Simulation summary

[r²SCAN with HSE06 band edges] Bi5O7(NO3) (P21/c), Bi vacancy, site 4e at 0.3 0.56 0.41, in equilibrium with the phases into which the crystal would decompose: energy of formation for net charge +3 with the electron chemical potential at the VBM = 0.98 eV, energy of formation for net charge +2 with the electron chemical potential at the VBM = 0.16 eV, energy of formation for net charge +1 with the electron chemical potential at the VBM = 1.12 eV, energy of formation for net charge 0 with the electron chemical potential at the VBM = 2.23 eV, energy of formation for net charge -1 with the electron chemical potential at the VBM = 3.90 eV, energy of formation for net charge -2 with the electron chemical potential at the VBM = 6.20 eV
[r²SCAN+SOC] Sr2Pd3P3 (Immm, No. 71) (remark: The undoped crystal's own electrons and holes change the coefficient by 10 μV/K or more up to 10²¹ per cm³ at 300 K, up to 10²¹ at 600 K and up to 10²¹ at 900 K, and the second set's often at heavier doping and lower temperature too. Those values, of which some even have their sign reversed, hang on the overlap, and on giving electrons and holes the same relaxation time. r2SCAN can close a real gap): a-axis electrical conductivity per relaxation time σ/τ of the undoped material at 300 K = 260 ×10¹⁸ per Ω m s, a-axis electrical conductivity per relaxation time σ/τ of the undoped material at 600 K = 260 ×10¹⁸ per Ω m s, a-axis electrical conductivity per relaxation time σ/τ of the undoped material at 900 K = 260 ×10¹⁸ per Ω m s, σb/τ (undoped, 300 K) = 230 ×10¹⁸ per Ω m s, σb/τ (undoped, 600 K) = 230 ×10¹⁸ per Ω m s, σb/τ (undoped, 900 K) = 230 ×10¹⁸ per Ω m s
[DFT (r2SCAN)] CdHf2O5 (Cmcm, No. 63): mass per unit volume = 7.95 g/cm³, E_hull (compound itself excluded from the hull) = 51 meV/atom, cohesive energy of the solid = 6.61 eV atom⁻¹
[hybrid DFT (HSE06)] InAl3As2P2 (P3m1), -0.5% uniaxial strain along [11-20]: computed smallest direct gap = 2.405 eV, orientationally averaged effective hole mass (harmonic average) = 0.327 m_e, strain energy Es = 0.205 meV/atom, uniaxial stress σ (positive in tension) = -0.576 GPa